DFT results

## CsYb3Se4 (P63/mmc)
r2SCAN+rVV10 results
total magnetic moment: 1.00 μB/formula unit

## Ta<sub>4</sub>CoSe<sub>2</sub> (I4/mmm)
r2SCAN+rVV10 results
total magnetic moment: 2.36 μB per formula unit

## Al<sub>2</sub>SnSi<sub>2</sub> (Pmma)
r2SCAN results
magnetic moment per formula unit: 0.00 μB

## Ba3Sn3Bi4 (I-43d)
r2SCAN results
magnetic moment: 0.00 μB/formula unit

## C14 TiCr<sub>2</sub>
r2SCANh results
magnetic moment per formula unit: 0.11 μB

## LaHfSbO6 (P-6c2)
r2SCAN results
magnetic moment: 0.00 μB/formula unit

## Mo<sub>2</sub>Mn<sub>2</sub>FeB<sub>2</sub> (Pmmn)
r2SCAN results
net magnetic moment: 0.00 μB per formula unit

## scheelite-type LiBiF<sub>4</sub>
r2SCAN+rVV10 results
net moment: 0.00 μB/formula unit